Calculations on CuTi₂Zn₅ (space group I4/mmm, no. 139) with r2SCAN yield an energy of formation of -0.19 eV per atom.